First-principles data

Calculations on Sr₂NF (No. 166) with DFT-r2SCAN yield a lowest Γ-point phonon frequency excluding acoustic modes (imaginary reported as negative) of 108.4 1/cm, a κl,avg (300 K) of 2.591 W/m-K, a basal-plane (⊥ c) lattice thermal conductivity at T = 300 K of 3.237 W/m-K, a c-axis lattice thermal conductivity at 300 K of 1.299 W/m-K and a mean phonon thermal conductivity κph at 300 K, excluding phonon-isotope scattering of 2.594 W/m-K. Calculations on K₂PbHfTe₄ (No. 10) with AM05 yield a lowest Γ-point phonon frequency excluding acoustic modes (imaginary reported as negative) of 33.29 1/cm.